- ilmenite-type zinc metasilicate: r²SCAN cell volume (hexagonal axes) 268.8 Å³, number of atoms in the cell 30
- TiMoN (I41md, No. 109): optB88-vdW cell volume (Z = 4) 145.9 Å³, volume per atom 12.16 Å³
- La2NbAsO8 (I-4m2): PBEsol cell volume 372.9 Å³, number of atoms in the cell 24, volume per atom 15.54 Å³
- Sr2MgZn (Cmmm, No. 65): r²SCAN cell volume 263.4 Å³, number of atoms in the cell 8
- FeGeTe3 (Pmn21): r2SCAN+rVV10 cell volume (80 atoms) 1905 Å³
- MoB2O6 (C2): r²SCAN cell volume 194.0 Å³, number of formula units Z 2
- Zn4Sn3GeN8 (P1, No. 1): PET-OMat-S+D3(BJ) (machine-learned potential) cell volume 208.8 Å³, number of formula units Z 1
- Cd2Hg3Te5 (I-4m2): PBEsol cell volume 689.2 Å³, number of formula units Z 2
- KVOF4 (P21/c, No. 14): r²SCAN cell volume 403.5 Å³, number of formula units Z 4
- La2Cu2Sn (Immm, No. 71): r2SCAN+rVV10+SOC cell volume 233.9 Å³, number of formula units Z 2
- RaSr4O5 (C2/m): PET-MAD-S 1.6 (machine-learned potential) cell volume 369.6 Å³, number of atoms in the cell 20, volume per atom 18.48 Å³
- BaCo2H6 (P6/mmm, No. 191): PBEsol cell volume 86.26 Å³, number of formula units Z 1, volume per atom 9.584 Å³
- Sn2O (P-3m1, No. 164): HSE06 cell volume 57.86 Å³, number of formula units Z 1
- Li2MgI4 (Imma, No. 74): r²SCAN cell volume 853.1 Å³, number of formula units Z 4
- Ru2Rh2Co (Immm): HSE06 (remark: doubtful) cell volume 133.3 Å³, number of formula units Z 2
- In2Al5As4Sb3 (R3m, No. 160): LC-ωPBE cell volume (hexagonal axes) 1088 Å³, number of atoms in the cell 42
- LuSi2 (lutetium disilicide) (I4/mmm, No. 139): r²SCAN cell volume 107.7 Å³, number of atoms in the cell 6, volume per atom 17.95 Å³
- YVPt6 (P4/mmm, No. 123): r²SCAN cell volume (Z = 1) 127.9 Å³, volume per atom 15.99 Å³
- Ti3Fe5 (Im-3m, No. 229): SevenNet-l3i5 (machine-learned potential) cell volume 201.4 Å³, number of atoms in the cell 16
- PuPd3C (Pm-3m, No. 221): r²SCAN cell volume 80.12 Å³, number of atoms in the cell 5
- RhPtCu2 (P4/mmm): PET-OMat-S (machine-learned potential) cell volume (Z = 1) 53.70 Å³, volume per atom 13.42 Å³
- CsRbCd2Bi2 (P4mm, No. 99): PET-MAD-S 1.6 (machine-learned potential) cell volume 226.8 Å³, number of formula units Z 1
- HfZrS4 (P2/m, No. 10): r2SCAN+D3(BJ) cell volume 134.6 Å³, number of formula units Z 1
- Se (elemental selenium) (Cmcm, No. 63): rev-vdW-DF2 cell volume (8 atoms) 231.9 Å³
- joséite-B (Bi4Te2S): HSE06+D3(BJ) cell volume (hexagonal axes) 638.6 Å³, number of atoms in the cell 21
- InGaPAs (P-4m2, No. 115): PET-OMat-S (machine-learned potential) cell volume (8 atoms) 200.5 Å³, volume per atom 25.06 Å³
- CsHoSiS4 (P212121, No. 19): r2SCAN+rVV10 cell volume (28 atoms) 732.5 Å³
- Al5InAs5P (Cm, No. 8): PBE cell volume 573.8 Å³, number of atoms in the cell 24
- BaCaRu3O10 (Cm, No. 8): r²SCAN (remark: doubtful) cell volume (Z = 2) 403.1 Å³
- Ho4TiO4Se4 (C2/m, No. 12): r²SCAN cell volume 486.7 Å³, number of formula units Z 2
- Rb2NbCl6 (Fm-3m, No. 225): rSCAN cell volume (36 atoms) 996.5 Å³, volume per atom 27.68 Å³
- Na3TmBi2Se6 (C2/m, No. 12): r2SCAN+rVV10 cell volume 617.8 Å³, number of atoms in the cell 24